Calculated properties

## RbSmO2 in R-3m, point defect Rb_Sm
DD-RSH-CAM results
remark: further charges may be stable; 4f levels left out
(−/2−) double acceptor level above the valence band: 2.62 eV
(−/2−) double acceptor level below the conduction band: 3.90 eV

## Fe2RuGa in F-43m
DFT (r2SCAN) results
volume per atom: 12.8 Å3/atom

## K0.5Ag0.5NbO3/KNbO3 on KTa0.5Sb0.5O3(001)
a dielectric-dependent hybrid+SOC results
valence band offset E_v(K0.5Ag0.5NbO3) − E_v(KNbO3): 0.260 eV
computed band gap E_g of K0.5Ag0.5NbO3: 2.71 eV
computed band gap E_g of KNbO3: 2.91 eV

## 2H-MoS2, point defect I_S
hybrid DFT (HSE06) results
(+/0) donor level above the valence band: 0.99 eV
donor ionization energy (+/0): 0.46 eV
acceptor ionization energy (0/−): 1.44 eV
(0/−) acceptor level below the conduction band: 0.01 eV

## Ni3B in Cmcm
DFT (r2SCAN) results
average QTAIM charge of Ni: 0.06 e
average QTAIM charge of B: -0.17 e

## V5W(PO4)6 in P1
r2SCAN+U results
distance between the nearest phosphorus and oxygen atoms: 1.49 Å
distance between the nearest tungsten and oxygen atoms: 1.92 Å
distance between the nearest vanadium and oxygen atoms: 1.93 Å

## Nd2O2Se in P-3m1
DFT (r2SCAN) results
average atomic basin volume of neodymium from Bader analysis: 17.8 Å^3
average atomic basin volume of oxygen from Bader analysis: 15.3 Å^3
average atomic basin volume of selenium from Bader analysis: 31.8 Å^3

## KTl2BSe3 in P2_1/m
r2SCAN+rVV10 results
Se 4p orbital occupancy per atom: 4.5
mean energy of the filled selenium 4p states measured from the valence band edge: -2.38 eV

## LaP7 in P2_1/c, point defect C_P
the study of a defect (r2SCAN, along one configuration coordinate) results
defect emission linewidth (FWHM) at T = 300 K: 0.27 eV
defect Huang-Rhys factor S: 5.4

## Cu3Au-type NbIr3 (110)/tetragonal InGaSb2 (100) [zincblende (110)] Schottky contact
r2SCAN+rVV10 with HSE06 band edges results
remark: this method failed a lab check: a barrier's change between two metals on one substrate
φ_Bn: 0.30 eV
φ_Bp: -0.18 eV

## WRuCo2 in P4/mmm
HSE12s results
min. optical phonon freq. at Γ (imag. as negative): 138.9 cm-1

## ordered In0.25Ga0.75P0.75Sb0.25 in R3m, +1% equibiaxial strain in (0001)
DFT-PBEsol results
remark: without LO-TO splitting
highest Γ-point phonon frequency: 355 cm-1

## ScRhPtSn in I-4m2
DFT (r2SCAN) results
elastic stiffness constant C11: 222 GPa
elastic stiffness constant C12: 137 GPa
elastic stiffness constant C13: 139 GPa
elastic stiffness constant C33: 248 GPa
elastic stiffness constant C44: 70.1 GPa
elastic stiffness constant C66: 114 GPa

## TiRh5 in Cmmm, under uniaxial strain of -2% in the [001] direction
PET-MAD-S 1.6 (machine-learned potential) results
min. optical phonon freq. at Γ (imag. as negative): 121.5 cm-1

## Bi2GeO5 in Cm
DFT (r2SCAN) results
elastic stiffness constant C11: 91.7 GPa
elastic stiffness constant C12: 48.5 GPa
elastic stiffness constant C13: 39.0 GPa
elastic stiffness constant C22: 109 GPa
elastic stiffness constant C23: 36.0 GPa
elastic stiffness constant C33: 57.9 GPa

## beta-GaS, point defect v_S
r2SCAN+rVV10 with HSE06 band edges results
remark: further charges may be stable
emission FWHM at 300 K for hole capture in charge state -1: 0.36 eV